Ni2TaP2 in P-3m1, #164 was studied in HSE06 hybrid DFT, where its conventional cell volume equals 66.58 Å³ and its number of formula units Z equals 1.
Ti2CaBaO6 in P4/mmm, #123 was studied in DFT (PBE), where its conventional cell volume equals 123.9 Å³, its number of formula units Z equals 1 and its volume per atom equals 12.39 Å³.
Within r2SCAN meta-GGA, Ni3Nb in Pmmn, #59 is found to have a conventional cell volume (Z = 2) of 96.64 Å³.
Within PET-OMAD-S (machine-learned potential), Pt2Ru in I4/mmm, #139 is found to have a conventional cell volume of 86.49 Å³ and a number of atoms in the cell of 6.